formula  symmetry  case  theory  computed energy band gap [eV]
orthorhombic Ni₃Co₃FeMn  Cccm, orthorhombic  +2% biaxial strain parallel to (001)  HSE06  0.00